GeSi7 [P-43m], interstitial Co | r²SCAN, against HSE06's band edges | defect donor level below the conduction band edge 0.13 eV | acceptor ionization energy ΔEA from the valence band edge 0.87 eV | trap depth of the deepest defect level, relative to the nearest band edge 0.13 eV